Computed values

According to DFT-r2SCAN, TiMoZn2 (P4/mmm) has a plasma frequency of 4.19 eV, a rms Fermi velocity of 4.41 ×10⁵ m/s, a resistivity times mean free path of 13.3 ×10⁻¹⁶ Ω m², a lowest plasma frequency of 2.98 eV, a highest plasma frequency of 4.68 eV and a resistivity times mean free path along best axis of 11.3 ×10⁻¹⁶ Ω m².